Computed values

scandium vanadate (P2/c) by r²SCAN+rVV10 → total magnetic moment per atom 0.0 Bohr magnetons per atom
KVCl<sub>6</sub> (F-43m) by r²SCAN+rVV10 → total magnetic moment per atom 0.0 Bohr magnetons per atom
Ba<sub>2</sub>Cd<sub>3</sub>P (P-3m1) by r2SCAN → total magnetic moment per atom 0.0 Bohr magnetons per atom
CuZn<sub>2</sub>GaTe<sub>4</sub> (Pmn2<sub>1</sub>) by r2SCAN → total magnetic moment per atom 0.0 Bohr magnetons per atom
HfWSi (F-43m) by r2SCAN (remark: the magnetic order is undecided) → total magnetic moment per atom 0.2 Bohr magnetons per atom
SrVO<sub>3</sub>Cl (Pnma) by r2SCAN → total magnetic moment per atom 0.0 Bohr magnetons per atom
NaPtAs (I4<sub>1</sub>md) by r2SCAN → total magnetic moment per atom 0.0 Bohr magnetons per atom
PdPb (Pm-3m) by PBEsol → total magnetic moment per atom 0.0 Bohr magnetons per atom